Calculations on InMnCu2 [No. 225] (transition: Curie) with PBE force theorem yield a paramagnetic Curie temperature θp (force theorem) of 713 K, a spin-wave bandwidth (magnetic force theorem) of 127 meV and a spin-wave stiffness D from the magnetic force theorem of 202 meV Å².

Calculations on NiCo6 [No. 148] (transition: Curie) with PBE force theorem yield a paramagnetic Curie temperature θp (force theorem) of 1593 K, a spin-wave bandwidth (magnetic force theorem) of 618 meV and a spin-wave stiffness D from the magnetic force theorem of 650 meV Å².

Calculations on LaMnCuGe2 [I-4m2] (transition: Curie) with PBE force theorem yield a paramagnetic Curie temperature θp (force theorem) of 523 K, a spin-wave bandwidth (magnetic force theorem) of 101 meV and a spin-wave stiffness D from the magnetic force theorem of 415 meV Å².

Calculations on Ni2MnVSb2 [No. 115] (transition: Curie) with PBE force theorem yield a paramagnetic Curie temperature θp (force theorem) of 487 K, a spin-wave bandwidth (magnetic force theorem) of 250 meV and a spin-wave stiffness D from the magnetic force theorem of 343 meV Å².

Calculations on Heusler SnTiCo2 (transition: Curie) with PBE force theorem yield a paramagnetic Curie temperature θp (force theorem) of 534 K, a spin-wave bandwidth (magnetic force theorem) of 613 meV and a spin-wave stiffness D from the magnetic force theorem of 454 meV Å². When it is measured, the Curie-Weiss temperature is 376 K (L2_1).

With PBE force theorem, we obtain for VFeO3 [No. 161] (transition: Néel) a paramagnetic Curie temperature θp (force theorem) of -947 K.

Calculations on HfFeRu4Ge2 [I41/amd] (transition: Curie) with PBE force theorem yield a paramagnetic Curie temperature θp (force theorem) of 569 K, a spin-wave bandwidth (magnetic force theorem) of 109 meV and a spin-wave stiffness D from the magnetic force theorem of 276 meV Å².

With PBE force theorem, we obtain for Co7Ir [Fm-3m] (transition: Curie) a paramagnetic Curie temperature θp (force theorem) of 1373 K, a spin-wave bandwidth (magnetic force theorem) of 632 meV and a spin-wave stiffness D from the magnetic force theorem of 481 meV Å².

With PBE force theorem, we obtain for Ga4Mn [No. 229] (transition: Néel) a paramagnetic Curie temperature θp (force theorem) of 10 K, a spin-wave bandwidth (magnetic force theorem) of 299 meV and a magnon speed vm (force theorem) of 61.4 km/s. In experiments on Ga4Mn (phase not stated), the Curie-Weiss temperature is 453 K (483 to 678 K).